| Compound | Symmetry | System | Theory | Remark | Result | experimental value |
|---|---|---|---|---|---|---|
| Hf6 N5(001) surface | C2/m | outermost layer a half layer of N, subsurface 3 Hf | r2SCAN meta-GGA | - | specific surface energy 2.4 J m⁻² | - |
| PtCu3 | Pm-3m | +2% biaxial strain in the (110) plane | HSE06 hybrid DFT | doubtful | average v<sub>F</sub> 8.766 10⁵ m/s | - |
| Bi4 O9 Zn1 | P2/c | - | r2SCAN meta-GGA | - | stiffness matrix element C<sub>11</sub> 132 GPa; stiffness matrix element C<sub>12</sub> 63.4 GPa; stiffness matrix element C<sub>13</sub> 68.2 GPa; stiffness matrix element C<sub>22</sub> 142 GPa; stiffness matrix element C<sub>23</sub> 66.6 GPa; stiffness matrix element C<sub>33</sub> 142 GPa | - |
| P63/mmc PtSb(10-11) on P-4m2 InGaSb2(001) [zincblende (100)] | - | - | r2SCAN+rVV10 | this method failed a lab check: work of separation | work of separation (WoS) 1.72 J m⁻² | - |
| La3 Mn2 O14 Os3 | C2 | - | r2SCAN+U | - | formation energy per atom -2.3 eV per atom | - |
| Ag2PbTiF8 | P2/m | - | r2SCAN shifted to the HSE06 gap | - | n<sub>∞</sub> 1.73; electronic contribution to the dielectric constant 3.00; refractive index at 589 nm 1.77; optical anisotropy Δn in the long-wavelength limit 0.068; Δn(589 nm) 0.080; constringence 26 | - |
| Mg2 Pd3 Zn3 | Pmmm | - | r2SCAN meta-GGA | - | Pd 4d partial density of states at the Fermi level per eV per Pd atom 0.19; Zn 3d partial density of states at the Fermi level per eV per Zn atom 0.007 | - |
| MgCd3Se4 | P-43m | Mg vacancy | r2SCAN+rVV10 with HSE06 band edges | - | E<sub>ZPL</sub> (electron capture, initial charge -1) 0.83 eV; reorganisation energy λ for electron capture by a centre of charge -1 0.61 eV; mean phonon energy E<sub>ph</sub> for capture of an electron by the -1 charge state 13 meV; lower-bound estimate of the Huang–Rhys parameter S for electron trapping in charge state -1 48.5; classical ΔE<sub>b</sub> for nonradiative electron capture at charge -1 0.02 eV | - |
| RbAlAsH | R3m | - | DFT (PBEsol) | - | volume per atom 23 Å^3/atom | - |
| Ca1 Ni4 Zn1 | P-6m2 | - | r2SCAN+SOC | - | magnetocrystalline anisotropy constant -0.18 MJ/m³; E<sub>MCA</sub> -0.024 meV per magnetic atom; spin magnetization 0.16 T | - |
| Au1 Mg6 Zn1 | I4/mmm | - | r2SCAN meta-GGA | - | electronic density of states N(E<sub>F</sub>) with SO coupling 0.31 per eV per atom | - |
| Ba1 Ga1 Ir1 Ni1 | R3m | - | r2SCAN meta-GGA | - | 450 nm reflectance 44 %; 550 nm reflectance 52 %; 633 nm reflectance 56 %; 650 nm reflectance 55 % | - |
| K3Ca2NpSe6 | C2/m | - | r2SCAN+rVV10 | - | ΔE<sub>hull</sub> 24 meV/atom; atomization energy per atom 4.12 eV per atom; density 4.33 g/cm^3; formation enthalpy with spin-orbit coupling -1.765 eV per atom | - |
| Sr2PtHfO6 | C2/m | - | r2SCAN meta-GGA | - | formation energy per atom -2.7 eV per atom | - |
| α-BaSn(PO<sub>4</sub>)<sub>2</sub> | - | - | r2SCAN meta-GGA | - | calculated lowest direct energy gap with spin–orbit effects 4.92 eV | optical gap = 3.65 eV (UV absorption edge, UV-Vis absorption) |
| SrZnB2O5 | C2 | - | r2SCAN meta-GGA | - | Zn 3d electron count per atom (filled states) 9.9; occupied Zn 3d band centre relative to the VBM -4.30 eV; B 2p electron count per atom (filled states) 1.1; occupied B 2p band centre relative to the VBM -4.84 eV; O 2p electron count per atom (filled states) 5.1; occupied O 2p band centre relative to the VBM -3.07 eV | - |
| Br5 Ho4 Ru1 | P4<sub>2</sub>/nnm | - | r2SCAN+rVV10 | 4f levels left out | ΔE<sub>hull</sub> 0.0 meV/atom; density 6.84 g/cm^3 | - |
| B19 VPt | Pmma | +4.5% [001] uniaxial strain, lateral dimensions fixed | MEAM (force field) | - | wavenumber of the lowest-lying optical phonon at the Brillouin zone centre (negative if imaginary) 76.48 cm-1 | - |
| a-O-Zr-Al (18.2 at.% Zr and 18.2 at.% Al, balance O) | - | Rh<sub>Al</sub>, site-averaged, E<sub>F</sub> at VBM, μ from fcc Rh and fcc Al | r2SCAN meta-GGA | the same calculation in HSE06 failed its lab check; a learned potential made the glass | defect formation energy E<sub>f</sub> in the +1 charge state 6.40 eV; defect formation energy E<sub>f</sub> in the 0 charge state 7.38 eV; defect formation energy E<sub>f</sub> in the -1 charge state 9.35 eV; defect formation energy E<sub>f</sub> in the -2 charge state 12.20 eV | - |
| Sb1 Sc3 Se2 | P-3m1 | - | r2SCAN meta-GGA | - | second-largest principal plasma energy ħω_p as a fraction of the largest 1; total solar absorptance of a smooth, flat surface 53 %; visible light transmittance of a film 10 nm thick 51 %; −ε<sub>1</sub>/ε<sub>2</sub> at 633 nm 0.00; spectral reflectance at 633 nm 37 %; absolute reflectance anisotropy between polarizations at 633 nm 4 points | - |
| Fe4 Mg1 Ti1 | F-43m | - | EAM (force field) | - | volume per atom 14 Å^3/atom | - |
| Ba1 Ca2 Pt2 | Cmc2<sub>1</sub> | - | r2SCAN meta-GGA | - | stiffness matrix element C<sub>44</sub> 20.9 GPa; stiffness matrix element C<sub>55</sub> 18.3 GPa; stiffness matrix element C<sub>66</sub> 21.5 GPa | - |
| B3 Co1 La1 O7 | Cmme | - | r2SCAN+U | - | maximum phonon frequency 1328 cm-1; frequency of the highest longitudinal optical (LO) mode at the Γ point 1314 cm-1; first moment of the normalized phonon density of states 560 cm-1; Debye temperature from the mean phonon frequency 1075 K; largest gap in the vibrational density of states (VDOS) 0 cm-1; E<sub>ZPE</sub> 104.2 meV/atom | - |
| Cu1 Ir3 La2 Sn4 | P-4m2 | - | r2SCAN meta-GGA | - | La 5d electron count per atom (filled states) 2.1; centre of gravity of the occupied La 5d states with respect to the Fermi energy -2.37 eV; La 4f electron count per atom (filled states) 0.2; centre of gravity of the occupied La 4f states with respect to the Fermi energy -1.65 eV; Ir 5d electron count per atom (filled states) 8.2; centre of gravity of the occupied Ir 5d states with respect to the Fermi energy -2.46 eV | - |
| Cs2 F12 La1 Mg3 | R-3m | - | r2SCAN meta-GGA | - | saturation magnetisation μ_0M_s 0.040 T; Fermi-level spin polarization -100 % | - |
| Be19 Rh40 Si21 | P4/mmm | - | r2SCAN meta-GGA | - | total magnetic moment per atom 0.0 μ_B/atom | - |
| Cd4 S3 Se1 | R3m | v<sub>Cd</sub>, at (0, 0, 0), Wyckoff 3a | r2SCAN+rVV10 with HSE06 band edges | further charges may be stable | E<sub>ZPL</sub> (electron capture, initial charge -1) 0.50 eV; reorganisation energy λ for electron capture by a centre of charge -1 0.36 eV; mean phonon energy E<sub>ph</sub> for capture of an electron by the -1 charge state 16 meV; lower-bound estimate of the Huang–Rhys parameter S for electron trapping in charge state -1 23.1; classical ΔE<sub>b</sub> for nonradiative electron capture at charge -1 0.01 eV | - |
| MoIr on Cd2SeTe(110) | - | - | r2SCAN meta-GGA | - | interface energy E<sub>int</sub> 1.50 J m⁻² | - |
| Fe1 In3 | P4<sub>2</sub>/mnm | - | r2SCAN+rVV10 | doubtful: a missing or small moment may come from starting with too little spin, or none | volume per atom 21 Å^3/atom | - |
| B4 Ti4 Zn1 | Immm | - | r2SCAN meta-GGA | - | formation energy per atom -0.8 eV per atom | - |
| Bi2 Ge1 Te3 Y6 | C2/m | - | r2SCAN+rVV10 | - | small-sphere absorption in water over the 400–700 nm range 12 μm²/μm³; small-sphere absorption in water over the 700–1350 nm range 8.8 μm²/μm³ | - |
| Cr2 Mg1 O8 Sr1 | P-3m1 | p-type transport | r2SCAN+SOC | - | absolute Seebeck coefficient S(T = 300 K) at doping level N = 1e+18 cm⁻³ 639 uV/K; absolute Seebeck coefficient S(T = 300 K) at doping level N = 1e+19 cm⁻³ 441 uV/K; absolute Seebeck coefficient S(T = 300 K) at doping level N = 1e+20 cm⁻³ 243 uV/K; absolute Seebeck coefficient S(T = 300 K) at doping level N = 1e+21 cm⁻³ 69 uV/K | - |